Computed values

We ran r²SCAN on orthorhombic Pd2PtAg in Cmmm and found that its elastic constant (C11) is 259 GPa, its elastic constant (C12) is 170 GPa, its elastic constant (C13) is 113 GPa, its elastic constant (C22) is 231 GPa, its elastic constant (C23) is 153 GPa and its elastic constant (C33) is 305 GPa.
When orthorhombic Li5Co2S4Br in Imm2 is calculated with GGA-PBEsol, the formation energy is -0.98 eV/atom.
When trigonal KCuSnCl6 in P-31c is calculated with r2SCAN+rVV10, the quadrupole coupling size (Cl) is 31.2 MHz and the highest NQR line (Cl) is 16.1 MHz.
When CsCaUBr6 in P-31c is calculated with r2SCAN+U, the mean Bader basin volume (Cs) is 41.3 Å³, the mean Bader basin volume (Ca) is 13.9 Å³, the mean Bader basin volume (U) is 23.1 Å³ and the mean Bader basin volume (Br) is 44.3 Å³.
We ran r²SCAN on NbPdPt in Pmmm and found that its field gradient Vzz (Pd) is 4.40 ×10²¹ V/m², its field gradient's asymmetry (Pd) is 0.34, its quadrupole coupling size (Pd) is 70.2 MHz and its highest NQR line (Pd) is 20.6 MHz.
When MgLa2Y in P4mm (+1.6% biaxial strain in the (001) plane) is calculated with GGA-PBEsol, the lowest optical phonon at the zone centre (negative if imaginary) is 64.85 cm⁻¹.
We ran r²SCAN on tetragonal Sc4RuIr3 in I4/mmm and found that its field gradient Vzz (Sc) is 0.28 ×10²¹ V/m², its field gradient's asymmetry (Sc) is 0.84, its quadrupole coupling size (Sc) is 1.49 MHz, its highest NQR line (Sc) is 0.294 MHz, its field gradient Vzz (Ru) is 0.65 ×10²¹ V/m² and its field gradient's asymmetry (Ru) is 0.00.
We ran r²SCAN on orthorhombic Cu2MgF6 in Pnnm (remark: without LO-TO splitting) and found that its highest zone-center phonon is 577 cm-1.
When interstitial Na in β-Si3N4 in P63/m (in the growth that favours it most) is calculated with r2SCAN with HSE06 band edges (remark: further charges may be stable), the formation energy with Fermi level in mid gap is 0.76 eV.
When tetragonal ZrPd14Au in P4/mmm is calculated with r²SCAN, the mean Bader basin volume (Zr) is 12.1 Å³, the mean Bader basin volume (Pd) is 15.5 Å³ and the mean Bader basin volume (Au) is 17.0 Å³.
When tetragonal BaSc2As2O in P4/mmm is calculated with r²SCAN, the resistivity times mean free path along worst axis is 76.6 ×10⁻¹⁶ Ω m².
We ran r²SCAN on the 193Ir Mössbauer effect in orthorhombic HfIrGe in Pnma and found that its isomer shift against Ir metal (Ir) is -0.21 mm/s.